First-principles data

| crystal | space group | theory | HSE06+G0W0 offset of the lowest empty d level above the conduction band minimum [eV] |
|---|---|---|---|
| Mg$_4$VO$_5$ | I4/m, no. 87 | spin-polarised G0W0 from HSE06 | 1.77 |